Calculated properties

When Sb2AsS2 (C2/m) is calculated with DFT-PBE, the net magnetic moment μ is 0.0 μB per atom.
We ran DFT (LDA) on a (100)-oriented surface of barium zirconium germanide BaZrGe2 (No. 31) (slab thickness = 3.9 Å) and found that its surface ionization energy is 3.0 eV.